First-principles data

With LDA, we obtain for Zn$_{3}$PdN (Pm$\bar{3}$m) a volume of the unit cell (5 atoms) of 62.84 Å³.
Calculations on Ni3Pd3In2Si (P-62m) with r2SCAN yield a cell volume (9 atoms) of 132.2 Å³.
With r2SCAN, we obtain for Tc$_{2}$MnZnO$_{6}$ (R3) a unit cell volume (hexagonal axes, 30 atoms) of 324.0 Å³.
With SevenNet-0 (machine-learned potential), we obtain for AlFeLa$_{2}$O$_{6}$ (I4/m) (remark: not the ground state) a cell volume (Z = 2) of 235.2 Å³.
With PET-OMat-S (machine-learned potential), we obtain for Mo$_{3}$Ta$_{5}$ (P4/mmm) a cell volume V of 137.4 Å³, a number of atoms in the cell of 8 and a volume per atom of 17.18 Å³.
With rev-vdW-DF2, we obtain for GaAsSe$_{3}$ (Cmc2$_{1}$) a conventional cell volume of 460.2 Å³ and a number of atoms in the cell of 20.
With rev-vdW-DF2, we obtain for cubic barium stannate (Pm$\bar{3}$m) a cell volume of 71.47 Å³ and a number of atoms in the cell of 5.
With PET-OMAD-S (machine-learned potential), we obtain for Ti$_{2}$ZrGeO$_{8}$ (Cmmm) a volume of the conventional unit cell of 256.2 Å³ and a number of formula units Z of 2.
With PBEsol, we obtain for In$_{4}$MgCaO$_{8}$ (Pm) a volume of the unit cell of 193.2 Å³ and a number of formula units Z of 1.
With rSCAN, we obtain for CrRu (Pm-3m) a conventional cell volume (2 atoms) of 26.72 Å³ and a volume per atom of 13.36 Å³.
Calculations on SnAl$_{2}$Se (I$\bar{4}$2d) with r2SCAN yield a volume of the unit cell (Z = 4) of 430.6 Å³.
With PBEsol, we obtain for SnMg$_{4}$SiO$_{8}$ (F$\bar{4}$3m) a unit cell volume (56 atoms) of 583.3 Å³.
Calculations on Ga$_{2}$Mg$_{2}$O$_{3}$ (Pm) with r2SCAN yield a cell volume V (Z = 11) of 911.7 Å³.
Calculations on GaAl3Sb4 (P-43m) with LDA yield a unit cell volume (8 atoms) of 225.8 Å³.
Calculations on AuAgIn3Sn (Pmm2) with HSE06 yield a volume of the unit cell of 146.6 Å³ and a number of formula units Z of 1.
With Stillinger-Weber (force field), we obtain for Cd$_{3}$STe$_{2}$ (Cmc2$_{1}$) a unit cell volume of 734.7 Å³ and a number of atoms in the cell of 24.